Computed values

GaPO4 in C2221 was studied in GGA-PBE, where its cell volume V equals 361.0 Å³ and its number of formula units Z equals 4.